Mo2WTa2C5 (space group P3m1) was studied in optB88-vdW, where its density of states within about 0.2 eV of the Fermi level equals 0.428 states/eV per atom.

Within LDA, Al2Mn2Ge (space group P-3m1) is found to have a density of states within about 0.2 eV of the Fermi level of 0.726 states/eV per atom, a spin polarisation near the Fermi level of -1.82 % and a largest spin moment on one atom of 1.842 μB.

Within r²SCAN, ε-SnAg3 (space group Pmmn) is found to have a density of states within about 0.2 eV of the Fermi level of 0.251 states/eV per atom.

Within rMS-RPBEl, NiSbSn (space group R-3m) (-1% biaxial strain in the (0001) plane) is found to have a density of states within about 0.2 eV of the Fermi level of 0.525 states/eV per atom.

The (110) surface of Zr3FeN (space group Cmcm) (6.2 Å film) was studied in r²SCAN, where its density of states within about 0.2 eV of the Fermi level equals 0.851 states/eV per atom.

simple cubic elemental tin was studied in r²SCAN, where its density of states within about 0.2 eV of the Fermi level equals 0.552 states/eV per atom, its shear modulus (Hill average) equals 18.14 GPa, its Young's modulus (Hill average) equals 48.82 GPa, its elastic constant C44 equals 6.10 GPa and its Poisson's ratio (Hill average) equals 0.346. As measured, Sn (I41/amd) has a Young's modulus of 55 GPa (polycrystal, rolled) and a Poisson's ratio of 0.33 (293 K, annealed). As measured, Sn (tetragonal, I41/amd) has a shear modulus of 20.4 GPa (polycrystal).

Ir2Si3 (space group P6_3/mmc) was studied in HSE06, where its density of states within about 0.2 eV of the Fermi level equals 0.249 states/eV per atom.

Pd2Hf (space group Fddd) was studied in HSE12, where its density of states within about 0.2 eV of the Fermi level equals 0.137 states/eV per atom.

Al2Co3V (space group P4/mmm) (on the lattice of ZrCo3Al2) was studied in PBEsol+SOC, where its density of states within about 0.2 eV of the Fermi level equals 0.892 states/eV per atom, its largest spin moment on one atom equals 0.679 μB and its largest orbital moment on one atom, in size equals 0.023 μB.

The (110) surface plane of Al2AgTi (space group P4mm) (10.5 Å film) was studied in r2SCAN+SOC, where its density of states within about 0.2 eV of the Fermi level equals 0.565 states/eV per atom.

Within HSE06, PtMo3Ti4 (space group Pmmm) is found to have a density of states within about 0.2 eV of the Fermi level of 0.863 states/eV per atom.

Within PBEsol, ZnCuMg6 (space group I4/mmm) is found to have a density of states within about 0.2 eV of the Fermi level of 0.375 states/eV per atom, a shear modulus (Hill average) of 18.43 GPa, a Young's modulus (Hill average) of 48.79 GPa, an elastic constant C11 of 84.86 GPa, an elastic constant C12 of 15.54 GPa and an elastic constant C13 of 42.37 GPa.

Ir2TaMg (space group Fm-3m) was studied in rev-vdW-DF2, where its density of states within about 0.2 eV of the Fermi level equals 0.943 states/eV per atom and its mean Fermi velocity equals 3.057 10⁵ m/s.

Within TM, Al2ZnB6 (space group P6/mmm) (on the lattice of MgAl2B6) is found to have a density of states within about 0.2 eV of the Fermi level of 0.102 states/eV per atom.

Mo3B4 (space group Immm) was studied in r2SCAN-L, where its density of states within about 0.2 eV of the Fermi level equals 0.448 states/eV per atom.

Within optB88-vdW, GaAgAu4 (space group Cmmm) is found to have a density of states within about 0.2 eV of the Fermi level of 0.282 states/eV per atom.

Within r2SCAN+SOC, Cu2Ni3La (space group P6/mmm) (+2.4% biaxial strain in the (0001) plane) is found to have a density of states within about 0.2 eV of the Fermi level of 0.560 states/eV per atom, an energy relative to the unstrained cell of 11.92 meV/atom and a mean in-plane stress, positive in tension of 5.284 GPa.

Within r²SCAN, Hf2Al (space group P63/mmc) (on the lattice of Nb2Al) is found to have a density of states within about 0.2 eV of the Fermi level of 0.740 states/eV per atom, a Drude plasma energy (mean over directions) of 4.527 eV, a Drude plasma energy (in the basal plane) of 4.001 eV, a Drude plasma energy (along c) of 5.427 eV, a resistivity times mean free path, ρλ (mean over directions) of 10.67 10⁻¹⁶ Ω m² and a resistivity times mean free path, ρλ (in the basal plane) of 13.18 10⁻¹⁶ Ω m².

In2ZnCd3 (space group P4/mmm) was studied in r²SCAN, where its density of states within about 0.2 eV of the Fermi level equals 0.353 states/eV per atom, its Drude plasma energy (mean over directions) equals 9.329 eV, its Drude plasma energy (in the basal plane) equals 9.702 eV, its Drude plasma energy (along c) equals 8.537 eV, its resistivity times mean free path, ρλ (mean over directions) equals 8.514 10⁻¹⁶ Ω m² and its resistivity times mean free path, ρλ (in the basal plane) equals 8.043 10⁻¹⁶ Ω m².

Within vdW-DF-cx, RuSr2S4 (space group I4/mmm) is found to have a density of states within about 0.2 eV of the Fermi level of 0.691 states/eV per atom.

Within vdW-DF-cx, L12 HfPt3 (space group Pm-3m) is found to have a density of states within about 0.2 eV of the Fermi level of 0.074 states/eV per atom, a shear modulus (Hill average) of 121.3 GPa, a Young's modulus (Hill average) of 313.8 GPa, an elastic constant C11 of 378.8 GPa, an elastic constant C12 of 190.1 GPa and an elastic constant C44 of 143.5 GPa.

Within HSE06, Ni3Ru3Ge2Si2 (space group Cm) (+0.5% biaxial strain in the (010) plane) is found to have a density of states within about 0.2 eV of the Fermi level of 0.339 states/eV per atom, an energy relative to the unstrained cell of 0.426 meV/atom and a mean in-plane stress, positive in tension of 1.090 GPa.

Within r²SCAN, TiPt4Al3 (space group P4/mmm) is found to have a density of states within about 0.2 eV of the Fermi level of 0.439 states/eV per atom.

Cu4Sc3 (space group I4/mmm) (+1.6% biaxial strain in the (001) plane, other dimensions held) was studied in r²SCAN, where its density of states within about 0.2 eV of the Fermi level equals 0.516 states/eV per atom, its spin polarisation near the Fermi level equals 29.33 %, its largest spin moment on one atom equals 0.324 μB, its energy relative to the unstrained cell equals 5.116 meV/atom and its mean in-plane stress, positive in tension equals 3.050 GPa.

Within r²SCAN, RuPt5Pd4 (space group P4/mmm) is found to have a density of states within about 0.2 eV of the Fermi level of 1.505 states/eV per atom.

LaCu4In (space group Cmmm) (on the lattice of LaPd4In) was studied in LDA, where its density of states within about 0.2 eV of the Fermi level equals 0.485 states/eV per atom.

Within r2SCAN+rVV10, the (110) surface of Ti2WNi (space group P4/mmm) (6.6 Å film) is found to have a density of states within about 0.2 eV of the Fermi level of 1.337 states/eV per atom.

molybdenum(IV) selenide (MoSe2) (space group P4_2/mnm) was studied in PBEsol, where its density of states within about 0.2 eV of the Fermi level equals 0.643 states/eV per atom.

ZnIn3 (space group Pm-3m) was studied in r²SCAN (remark: doubtful), where its density of states within about 0.2 eV of the Fermi level equals 0.374 states/eV per atom and its mean Fermi velocity equals 15.64 10⁵ m/s.

BaYSb (space group P4/nmm) was studied in PBEsol, where its density of states within about 0.2 eV of the Fermi level equals 1.515 states/eV per atom, its shear modulus (Hill average) equals 11.92 GPa, its Young's modulus (Hill average) equals 31.71 GPa, its elastic constant C11 equals 60.86 GPa, its elastic constant C12 equals 26.66 GPa and its elastic constant C13 equals 18.50 GPa.

Within MVS, In2At3 (space group I4_1/amd) (remark: doubtful: the k-mesh, or the interpolation on it, may be too coarse) is found to have a density of states within about 0.2 eV of the Fermi level of 0.222 states/eV per atom.

Within SOGGA, Fe2CrMgB4 (space group Pmmm) is found to have a density of states within about 0.2 eV of the Fermi level of 0.401 states/eV per atom, a spin polarisation near the Fermi level of 5.81 % and a largest spin moment on one atom of 1.092 μB.